Within PBEsol, CdHg4S4Se (space group R3m) is found to have a volume of the unit cell (hexagonal axes) of 776.8 Å³, a number of formula units Z of 3 and a volume per atom of 25.89 Å³.